{"compound": "MgFe2PdO6", "space_group": "R3", "method": "r2SCAN+U", "m_e* [m₀]": 3.60}